| formula | space group | system | method | remark | result |
|---|---|---|---|---|---|
| Re/SiGe (001) stack | - | - | r²SCAN with HSE06 band edges | - | n-type Schottky barrier height 0.66 eV; p-type Schottky barrier height 0.38 eV |
| rhombohedral calcium nickel platinum oxide CaNiPt3O8 | R-3m, #166 | - | r²SCAN+U | - | C11 246 GPa; C12 81.7 GPa; C13 39.1 GPa; C33 81.9 GPa; C44 26.1 GPa; C14 -4.1 GPa |
| hexagonal aluminum boride AlB2 | P6/mmm, #191 | dilute O_B | r²SCAN | with a chemical potential of -0.09 eV for the replaced atom | enthalpy of dissolution of the solute from its elemental form 0.31 eV |
| Ru2NbSn | I4/mmm | - | r²SCAN | - | R(450 nm) 61 %; R(550 nm) 56 %; R(633 nm) 52 %; R(650 nm) 51 % |
| orthorhombic cesium platinum uranium sulfide Cs2Pt3US6 | Fmmm, #69 | - | r²SCAN+rVV10 | - | mh* (∥ c) 6.0 m₀; effective mass of holes in the b direction 7.1 m₀; m*h,a 8.0 m₀ |
| SiGe5 | Imm2 | - | PBEsol | without LO-TO splitting | highest-frequency Γ mode without LO–TO splitting 385 1/cm |
| monoclinic iron rhenium bromide FeReBr7 | Pc, #7 | - | r²SCAN+U+rVV10 | - | minimum Fe–Br interatomic distance 2.32 Å; minimum Re–Br interatomic distance 2.42 Å |
| monoclinic protactinium tin sulfide Pa2SnS6 | C2/c, #15 | - | r²SCAN+rVV10 | - | 3p-projected electron count per S site in the occupied bands 4.4; centroid of the occupied S 3p PDOS (E_VBM = 0) -2.04 eV |